First-principles data

monoclinic Hg₄SSeTe₂ (space group #12); PBEsol; cell volume 390.4 Å³; number of formula units Z 2
tetragonal LaYAl₂O₆ (space group #121); MACE-MPA-0+D3(BJ) (machine-learned potential); cell volume 211.4 Å³; number of formula units Z 2
trigonal BiScPI (space group #156); PBE+D3(BJ); cell volume 322.4 Å³; number of formula units Z 3
GeC (space group P63/mmc); rev-vdW-DF2; cell volume 64.88 Å³; number of formula units Z 2
trigonal Al₂Cu (space group #164); PBE; cell volume (3 atoms) 44.34 Å³
trigonal Mn₂NCl (space group #156); PET-OMat-S (machine-learned potential); cell volume (Z = 1) 54.82 Å³; volume per atom 13.70 Å³
rhombohedral NpB₂C (space group #166); r2SCAN; cell volume (hexagonal axes, Z = 9) 409.7 Å³; volume per atom 11.38 Å³
rhombohedral ZnP₂Te (space group #160); vdW-DF2 (remark: doubtful: it relaxed to a cell whose proportions differ from the given one's by over 8%); cell volume (hexagonal axes) 317.7 Å³; number of atoms in the cell 12
monoclinic LaHO₂ (space group #11); r2SCAN; cell volume 107.6 Å³; number of formula units Z 2
trigonal Zr₇Sn₂N₆ (space group #164); r2SCAN; cell volume (15 atoms) 221.5 Å³
La4WAs2Te (space group P2/m); PET-MAD-S 1.6 (machine-learned potential); cell volume (8 atoms) 242.2 Å³
orthorhombic SrSnSSe (space group #25); PET-OMat-S (machine-learned potential); cell volume 116.1 Å³; number of atoms in the cell 4
triclinic C₁₂H₁₆Cl₄N₂O₆Pt (space group #2); HSE06+D3(BJ); cell volume (41 atoms) 459.2 Å³
cubic Sr₂TiAlO₆ (space group #225); LDA; cell volume 437.3 Å³; number of atoms in the cell 40; volume per atom 10.93 Å³
monoclinic Li₃PSSe₃ (space group #8); r2SCAN; cell volume 353.7 Å³; number of formula units Z 2
monoclinic LaCrGeO₅ (space group #15); r2SCAN; cell volume (Z = 4) 401.3 Å³
tetragonal TiMo₅ (space group #123); PBE; cell volume 94.90 Å³; number of atoms in the cell 6
orthorhombic Fe₂CoPt₃Ni₂ (space group #42); EAM (force field); cell volume (Z = 4) 382.2 Å³
tetragonal Zr₃SnO₈ (space group #115); r2SCAN; cell volume 170.6 Å³; number of formula units Z 1
monoclinic Pd₇Au₃ (space group #12); r2SCAN; cell volume 313.6 Å³; number of atoms in the cell 20; volume per atom 15.68 Å³
Tl2TiOBr4 (space group P4mm); r²SCAN+rVV10; cell volume 229.0 Å³; number of formula units Z 1
cubic Mg₂Si; LAK; cell volume (12 atoms) 251.8 Å³; volume per atom 20.98 Å³
trigonal Ga₂Al₂As₃Sb (space group #156); PBEsol; cell volume 193.3 Å³; number of atoms in the cell 8
orthorhombic NaGaSi₂O₆ (space group #61); BEEF-vdW; cell volume 871.2 Å³; number of atoms in the cell 80; volume per atom 10.89 Å³
orthorhombic CO₂ (space group #56); CHGNet 0.3.0 (machine-learned potential); cell volume (24 atoms) 198.2 Å³; volume per atom 8.259 Å³
marcasite LiO₂; r2SCAN; cell volume 53.70 Å³; number of atoms in the cell 6
CrSe2 (space group P-3m1); r²SCAN+rVV10; cell volume 60.78 Å³; number of formula units Z 1; volume per atom 20.26 Å³
tetragonal Li₂CaIr₂ (space group #139); r2SCAN; cell volume (10 atoms) 176.1 Å³; volume per atom 17.61 Å³
rhombohedral BaNb₂Bi₂O₁₁ (space group #166); PBE; cell volume (hexagonal axes) 865.6 Å³; number of atoms in the cell 48
Fe2Si3 (space group P-4c2); PBEsol; cell volume 233.1 Å³; number of atoms in the cell 20
trigonal Ga₃Al₃As₂Sb₄ (space group #156); PBEsol; cell volume (12 atoms) 324.2 Å³; volume per atom 27.01 Å³
BiSb3Te6 (space group R3m); PBE+D3(BJ); cell volume (hexagonal axes) 960.4 Å³; number of atoms in the cell 30